First-principles data

At the DFT (r2SCAN) level, SrRhSi2 in Cmcm shows an imaginary dielectric function ε2 (interband only) at 3 eV of 7.9 and an imaginary dielectric function ε2 (interband only) at 5 eV of 6.3. At the r2SCAN+rVV10 level, Cs3Rb2BaBr6 in C2/m shows a rubidium electric field gradient (Vzz) of 1.11 ×10²¹ V/m², an EFG asymmetry parameter η at the Rb site of 0.32, an abs(CQ) for Rb of 3.57 MHz, a max. NQR freq. (Rb) of 1.81 MHz, a barium electric field gradient (Vzz) of 2.07 ×10²¹ V/m² and an EFG asymmetry parameter η at the Ba site of 0.42. According to r2SCAN+U, MnTeO2 in R-3m has a manganese electric field gradient (Vzz) of 2.28 ×10²¹ V/m², an EFG asymmetry parameter η at the Mn site of 0.07, an abs(CQ) for Mn of 18.2 MHz, a max. NQR freq. (Mn) of 5.45 MHz, a tellurium electric field gradient (Vzz) of 44.5 ×10²¹ V/m² and an EFG asymmetry parameter η at the Te site of 0.01. At the PET-MAD-S 1.6+D3(BJ) (machine-learned potential) level, ZnCd2Hg3Te6 in No. 156 shows a ΔHf of -0.36 eV/atom. At the r2SCAN+U level, MnCrF4 in No. 14 shows an elastic stiffness constant C44 of 32.4 GPa, an elastic stiffness constant C55 of 24.5 GPa, an elastic stiffness constant C66 of 63.3 GPa, an elastic stiffness constant C15 of 14.2 GPa, an elastic stiffness constant C25 of -3.1 GPa and an elastic stiffness constant C35 of 17.7 GPa. At the MS-B86bl level, MgPd5Te in P4/mmm shows a D(E) averaged from about 0.2 eV below to about 0.2 eV above EF of 0.238 states/eV per atom. At the DFT (r2SCAN) level, Ga2Al in No. 65 shows a ΔHf of 0.12 eV/atom. At the r2SCAN+SOC level, TaMnNi4 in F-43m shows a μ_orb of Ta (spins ∥ a) of -0.023 Bohr magnetons, a μ_orb of Mn (spins ∥ a) of 0.005 Bohr magnetons and a μ_orb of Ni (spins ∥ a) of 0.020 Bohr magnetons. According to DFT (r2SCAN), YScNi2Al4 in No. 38 has a DOS(EF) of 0.41 per eV per atom. At the r2SCAN and HSE06 level, Cs3PuO4(OH)2·3H2O in No. 15 shows a ν of the strongest IR band of 3105 cm^-1, a band strength A of the most intense IR absorption of 4606 km/mol, an infrared intensity sum of 16729 km/mol and a highest polar LO phonon frequency of 3716 cm^-1. According to DFT (r2SCAN), La8CoNi2Ir in No. 10 has a mean net atomic charge of La from Bader analysis of 0.95 e, a mean net atomic charge of Co from Bader analysis of -1.79 e, a mean net atomic charge of Ni from Bader analysis of -1.78 e and a mean net atomic charge of Ir from Bader analysis of -2.29 e. According to hybrid DFT (HSE06), Mo on Al's site in amorphous HfAl2O5 (mean over sites) (remark: this method missed its lab check; a learned potential made the glass) has a vertical transition level (-1 → 0) relative to the valence band maximum of 2.98 eV and an Ec − E_vert(-1→0) of 2.75 eV. At the DFT (r2SCAN) level, La6Ag2Zn in P-3m1 shows a La 5d electron count per atom (filled states) of 2.4, a normalized first moment of the occupied La 5d projected density of states about EF of -1.16 eV, a La 4f electron count per atom (filled states) of 0.1, a normalized first moment of the occupied La 4f projected density of states about EF of -0.80 eV, an Ag 4d electron count per atom (filled states) of 9.7 and a normalized first moment of the occupied Ag 4d projected density of states about EF of -4.97 eV. At the DFT (r2SCAN) level, Ba2AgAu3Zn4 in P-4m2 shows a Zn 3d electron count per atom (filled states) of 10 and a normalized first moment of the occupied Zn 3d projected density of states about EF of -7.51 eV. According to DFT (r2SCAN), Ta4Fe7Ge6 in No. 229 has a tantalum electric field gradient (Vzz) of 37.8 ×10²¹ V/m², an EFG asymmetry parameter η at the Ta site of 0.02, an abs(CQ) for Ta of 2897 MHz, a max. NQR freq. (Ta) of 621 MHz, a germanium electric field gradient (Vzz) of 3.28 ×10²¹ V/m² and an EFG asymmetry parameter η at the Ge site of 0.17. According to WC, NbV2 (10-10) in No. 194 (d_slab = 8.7 Å) has a WF of 3.63 eV.